Calculated properties

r2SCAN meta-GGA gives thortveitite-type Zn2P2O7 an electron effective mass of 0.44 electron masses.
r2SCAN meta-GGA predicts that TlH2PO3Se (Cm) has an electron effective mass of 0.57 electron masses.
DFT-LDA predicts that ordered Sb2S1.5Te1.5 (Cm) has an electron effective mass of 0.26 electron masses.
r2SCAN+rVV10 predicts that KHS4 (P-1) has an electron effective mass of 0.80 electron masses.
LMBJ gives TlI-type SnS (under biaxial strain of +1% in the (010) plane) an electron effective mass of 0.27 electron masses. Experiment gives unstrained SnS (orthorhombic, Pnma) an electron mass of 0.45 m_e (density-of-states).
WC gives Mg3TeSe2 (Immm) an electron effective mass of 0.25 electron masses.
rev-vdW-DF2 gives dry ice (CO2) (+3% uniaxial strain parallel to [110]) an electron effective mass of 0.72 electron masses.
DFT (PBEsol) gives FrCs2I2Br (Cm) an electron effective mass of 0.33 electron masses.
r2SCAN+rVV10 predicts that CsLiPbCl4 (P21/m) has an electron effective mass of 1.70 electron masses.
DFT (PBEsol) gives MgCdSnPbS4 (I-4) an electron effective mass of 0.51 electron masses.
r2SCAN meta-GGA gives LuHS (P-6m2) an electron effective mass of 0.30 electron masses.
MS2 gives ordered TiGe0.5Si0.5O4 (I-4) (remark: doubtful) an electron effective mass of 3.50 electron masses.
r2SCAN+SOC predicts that CsSnFBr2 (P21/m) has an electron effective mass of 0.55 electron masses.
r2SCAN+rVV10 gives CsLa2CuSeS3 (Cmcm) an electron effective mass of 0.85 electron masses.
r2SCAN+rVV10 predicts that Na2SiO2(OH)2·5H2O (P21) has an electron effective mass of 0.51 electron masses.
MS-B86bl gives CsSrGaCl6 (P312) an electron effective mass of 1.20 electron masses.
r2SCAN meta-GGA gives FrGeF5 (Imma) an electron effective mass of 0.58 electron masses.
r2SCAN meta-GGA gives Ga2Al3P2Sb3 (R3m) an electron effective mass of 0.22 electron masses.
DFT (PBEsol) gives ordered Ga0.75Al0.125In0.125As0.875Sb0.125 (Cm) (-1.5% uniaxial strain parallel to [001]) (remark: doubtful: the gap is so narrow that the bands may be inverted) an electron effective mass of 0.03 electron masses.
WC gives Bi2S2Se (Immm) (remark: doubtful) an electron effective mass of 0.16 electron masses.
TM gives K3Rb2AuO2Te (P-4m2) an electron effective mass of 0.97 electron masses.
DFT (PBEsol) gives NaAlGeO4 (I-4) an electron effective mass of 0.44 electron masses.
rSCAN gives AlAsGeSe (P3m1) an electron effective mass of 0.45 electron masses.
r2SCAN meta-GGA predicts that Bi12HfO20 (I23) has an electron effective mass of 0.54 electron masses.
r2SCAN meta-GGA gives Sr5NpN5 (C2) an electron effective mass of 1.50 electron masses.
vdW-DF-cx gives RbKBa2P2 (P-4m2) (1 + 1 superlattice) an electron effective mass of 0.26 electron masses.
r2SCAN+rVV10 gives Cs2AgNbS4 (Fddd) an electron effective mass of 3.70 electron masses.
r2SCAN+U predicts that MgMo2O2(PO4)2 (P-1) has an electron effective mass of 1.70 electron masses.
r2SCAN+rVV10 gives Ba3Sn4P6 (P21/m) an electron effective mass of 0.42 electron masses.
r2SCAN meta-GGA gives ZnO (P3m1) an electron effective mass of 0.18 electron masses. As measured, ZnO (wurtzite, P63mc) has an electron mass of 0.28 m_e (isotropic).
r2SCAN meta-GGA predicts that LiScNiPb (F-43m) has an electron effective mass of 0.95 electron masses.
GAM predicts that ZnReO3 (R-3) has an electron effective mass of 2.16 electron masses.